Calculated properties

vulcanite CuTe (Pmmn) / optB88-vdW / conventional cell volume (Z = 2) 98.03 Å³ / volume per atom 24.51 Å³
Cr3AlB4 (Pmmm) / PBE / cell volume V 69.68 Å³ / number of atoms in the cell 8
ordered Cs0.5Na0.5C (Pbcm) / r2SCAN / volume of the conventional unit cell 374.2 Å³ / number of atoms in the cell 16 / volume per atom 23.39 Å³
Zr2HgAl (Amm2) / r2SCAN / cell volume V (Z = 2) 166.4 Å³
YSH (P-6m2) / LDA / cell volume (Z = 1) 42.68 Å³ / volume per atom 14.23 Å³
NbCu (R-3m) / PBE / unit cell volume (hexagonal axes, Z = 3) 93.34 Å³
Cs3Bi2Cl9 (R3m) / r²SCAN+rVV10 / unit cell volume (hexagonal axes) 1355 Å³ / number of formula units Z 3 / volume per atom 32.27 Å³
Ta2CuGa3 (P6_3/mmc) / r2SCAN / unit cell volume (Z = 2) 175.6 Å³
Au5Cu2 (C2/c) / EAM (force field) / volume of the conventional unit cell 421.0 Å³ / number of atoms in the cell 28 / volume per atom 15.04 Å³
NbHS2 (R3m) / r²SCAN+rVV10 / unit cell volume (hexagonal axes, Z = 3) 181.7 Å³
AgPd3Au2Sn8 (Pm) / PET-MAD-S 1.6 (machine-learned potential) / volume of the unit cell (14 atoms) 314.5 Å³
KAgF2 (R-3m) / r2SCAN / cell volume V (hexagonal axes) 250.4 Å³ / number of atoms in the cell 12
TbYCu2O4 (P-3m1) / r2SCAN / volume of the conventional unit cell (8 atoms) 123.4 Å³
Ca3Pb4S7 (R3) / r²SCAN+rVV10 / unit cell volume (hexagonal axes, Z = 3) 1046 Å³ / volume per atom 24.91 Å³
MgCdS2 (P4/mmm) / HSE06 / cell volume 76.34 Å³ / number of formula units Z 1
Cd2Pb3Sn3S8 (Pmm2) / PBEsol / unit cell volume 373.5 Å³ / number of atoms in the cell 16 / volume per atom 23.34 Å³